DFT-r2SCAN predicts that Pd2AgAl in I4/mmm has a net magnetic moment per formula unit of 0.00 μB.
DFT-r2SCAN gives KN3 in P4/mmm a net moment of 0.00 μB/formula unit.
DFT-r2SCAN predicts that CaY2MgAl2Hf2O12 in I-42d has a net moment per formula unit of 0.00 μB.
r²SCAN+rVV10 gives YOsB4 in Pbam a total spin moment of 0.00 μB/formula unit.
DFT-PBE gives Ni8Mg3MnSn4 in Pm-3m (remark: another spin order may be lower) a magnetic moment of 3.75 μB per formula unit.
DFT-r2SCAN predicts that TaMn4Cr in Amm2 (remark: doubtful; another spin order may be lower) has a total magnetic moment of 8.60 μB per formula unit.
DFT-r2SCAN predicts that RbY3S4 in P63/mmc has a magnetic moment of 0.00 μB/formula unit.
BEEF-vdW predicts that Ni12MgSi3 in P4/mmm (remark: another spin order may be lower) has a net moment per formula unit of 1.47 μB.